[r²SCAN+rVV10 shifted to the HSE06 gap] Li2H4TeO6 in C2/c, No. 15: RI at 589 nm (along b) = 1.72, refractive index n at 37° from [100] (λ = 589 nm) = 1.73, refractive index at 589 nm at 32° to the c axis = 1.75